DFT results

## Mg-Ga-Sn compound MgGa14Sn (Amm2, #38)
DFT-r2SCAN results
convex hull distance ΔE_hull: 131 meV/atom
energy of cohesion: 2.69 eV atom⁻¹
DOS at E_F: 0.38 per eV per atom
Sommerfeld parameter γ from the bare DOS at E_F: 14.2 mJ/(mol K²)
mass per unit volume: 6.02 g/cc
formation enthalpy with spin-orbit coupling: 0.101 eV atom⁻¹

## amorphous C31N28Si24H17 at 2.138 g/cm³
r2SCAN+rVV10 results
remark: a learned potential made the glass
S_vib at T = 300 K: 1.120 k_B per atom
ZPVE: 151 meV/atom

## gallium boride GaB (Im-3, #204)
PET-MAD, harmonic, at constant volume, on a structure that the potential relaxed and DFT didn't results
harmonic vibrational heat capacity at T = 298 K using a machine-learning force field (MLFF): 35.0 J/(mol K)

## Ta2V4C3S3 (C2/c, #15)
DFT-r2SCAN results
convex hull distance ΔE_hull: 128 meV/atom
energy of cohesion: 6.39 eV atom⁻¹
DOS at E_F: 0.51 per eV per atom
Sommerfeld parameter γ from the bare DOS at E_F: 14.5 mJ/(mol K²)
mass per unit volume: 7.81 g/cc
formation enthalpy with spin-orbit coupling: -0.860 eV atom⁻¹

## barium rhodium fluoride BaRhF5 (P212121, #19)
DFT-r2SCAN results
molar heat capacity at constant volume at 50 K: 36.4 J/(mol K)
molar heat capacity at constant volume at 100 K: 79.1 J/(mol K)
molar heat capacity at constant volume at 200 K: 126.0 J/(mol K)
molar heat capacity at constant volume at 298 K: 147.0 J/(mol K)
molar heat capacity at constant volume at 600 K: 166.6 J/(mol K)
molar heat capacity at constant volume at 1000 K: 171.5 J/(mol K)

## Zr2Nb4Ge3C3 (C2/c, #15)
DFT-r2SCAN results
convex hull distance ΔE_hull: 37 meV/atom
energy of cohesion: 6.66 eV atom⁻¹
DOS at E_F: 0.48 per eV per atom
Sommerfeld parameter γ from the bare DOS at E_F: 13.6 mJ/(mol K²)
mass per unit volume: 7.46 g/cc

## Sr3AuN (Pm-3m)
r2SCAN+rVV10 results
convex hull distance ΔE_hull: 96 meV/atom
energy of cohesion: 3.54 eV atom⁻¹
DOS at E_F: 0.49 per eV per atom
Sommerfeld parameter γ from the bare DOS at E_F: 5.75 mJ/(mol K²)
mass per unit volume: 5.82 g/cc
formation enthalpy with spin-orbit coupling: -0.655 eV atom⁻¹

## Fe72B17Zr11 metallic glass
DFT-r2SCAN results
remark: a learned potential made the glass
S_vib at T = 300 K: 3.24 k_B per atom
ZPVE: 44.9 meV/atom

## Ta-Ni-Co-Cu compound TaNiCo2Cu2 (Imm2, #44)
PBEsol+DMFT results
Sommerfeld coefficient γ: 27.228 mJ/(mol K²)

## Mg-Zn-Ga compound MgZn14Ga (Amm2, #38)
DFT-r2SCAN results
convex hull distance ΔE_hull: 50 meV/atom
energy of cohesion: 1.56 eV atom⁻¹
DOS at E_F: 0.23 per eV per atom
Sommerfeld parameter γ from the bare DOS at E_F: 8.6 mJ/(mol K²)
mass per unit volume: 7.03 g/cc

## hafnium ruthenium phosphide HfRu2P2 (I4/mmm, #139)
PBEsol+DMFT results
Sommerfeld coefficient γ: 4.200 mJ/(mol K²)

## palladium scandium sulfide PdSc6S4 (Cmcm, #63)
DFT-r2SCAN results
convex hull distance ΔE_hull: 2 meV/atom
energy of cohesion: 5.37 eV atom⁻¹
DOS at E_F: 0.48 per eV per atom
Sommerfeld parameter γ from the bare DOS at E_F: 12.5 mJ/(mol K²)
mass per unit volume: 4.06 g/cc

## C2HN3 (Cmc21, #36)
DFT-r2SCAN results
phonon entropy at 50 K: 0.0 J/(mol K)
phonon entropy at 100 K: 1.2 J/(mol K)
phonon entropy at 200 K: 9.6 J/(mol K)
phonon entropy at 298 K: 24.0 J/(mol K)
phonon entropy at 600 K: 75.0 J/(mol K)
phonon entropy at 1000 K: 132.6 J/(mol K)

## tungsten beryllium boride WBeB (P63/mmc, #194)
r2SCAN, quasi-harmonic to first order, at constant pressure, with the electrons' part, if any results
C_P (r²SCAN, T = 300 K): 50.1 J/(mol K)

## strontium yttrium boride Sr3YB24 (Pmmm, #47)
DFT-r2SCAN results
convex hull distance ΔE_hull: 0.0 meV/atom
energy of cohesion: 6.16 eV atom⁻¹
DOS at E_F: 0.05 per eV per atom
Sommerfeld parameter γ from the bare DOS at E_F: 3.1 mJ/(mol K²)
mass per unit volume: 3.53 g/cc

## Ti-Cu-Ga compound Ti4CuGa5 (P4/m, #83)
r2SCAN, harmonic, at constant volume results
harmonic vibrational heat capacity at 298 K calculated with r2SCAN: 232 J/(mol K)